Simulation summary

r2SCAN with HSE06 band edges run on MgGe2O5 (P-1), Al on Mg's site finished: transition level ε(1+/0) measured from the VBM = 4.63 eV, transition level ε(1+/0) measured down from the CBM = 0.03 eV